Calculated properties

Within r²SCAN, CoNa₂Se₂ (Ibam) is found to have an isochoric specific heat at 298 K of 0.455 J/(g K). Na2MgZrSe4 (P2/m) was studied in GGA-PBEsol, where its lowest optical phonon at the zone centre (negative if imaginary) equals 48.49 cm⁻¹. Within LAK, La3Mo2WN6 (C2/m) (remark: doubtful: it includes the strain energy of another functional's geometry) is found to have an energy of mixing from LaMoN2 and LaWN2 in the P4/mmm structure of -8.002 meV/atom. P-62m CaAgP(0001) on P63/mmc Sc2O2S(0001) was studied in r²SCAN+rVV10, where its work of separation equals 0.59 J/m², its shortest distance across equals 2.38 Å and its interface dipole equals -0.59 eV.